Crystal & Symmetry & Method & m_h* along b [mₑ] & Hole effective mass along a [mₑ] & Hole effective mass along c [mₑ] \\
\hline
Rb2CoCl4 & Pnma & r²SCAN+U+rVV10 & 5.0 & 12 & 34 \\